First-principles data

Y$_{3}$Ru$_{2}$Sn intermetallic (P4/mmm, #123); r2SCAN meta-GGA; E$_{hull}$ 87 meV per atom; atomisation energy per atom 5.18 eV per atom; DOS(E$_{F}$) 0.40 per eV per atom; γ$_{band}$ 5.70 mJ/(mol K²); mass per unit volume 7.44 g/cm3; ΔE$_{f}$ with SOC -0.476 eV per atom
Sr2Ag4SnSb3 (P-4m2); r2SCAN+rVV10; E$_{hull}$ 35 meV per atom; atomisation energy per atom 3.33 eV per atom; DOS(E$_{F}$) 0.31 per eV per atom; γ$_{band}$ 7.2 mJ/(mol K²); mass per unit volume 7.10 g/cm3; ΔE$_{f}$ with SOC -0.491 eV per atom
Y$_{3}$Pt$_{7}$Ga$_{4}$ intermetallic (C2/m, #12); r2SCAN meta-GGA; E$_{hull}$ 16 meV per atom; atomisation energy per atom 5.62 eV per atom; DOS(E$_{F}$) 0.39 per eV per atom; γ$_{band}$ 12.7 mJ/(mol K²); mass per unit volume 12.83 g/cm3; ΔE$_{f}$ with SOC -1.058 eV per atom
actinium manganese nitride Ac$_{2}$MnN$_{4}$ (P2$_{1}$/m, #11); r2SCAN meta-GGA; E$_{hull}$ 78 meV per atom; atomisation energy per atom 5.25 eV per atom; DOS(E$_{F}$) 0.35 per eV per atom; γ$_{band}$ 5.81 mJ/(mol K²); mass per unit volume 8.01 g/cm3; ΔE$_{f}$ with SOC -1.041 eV per atom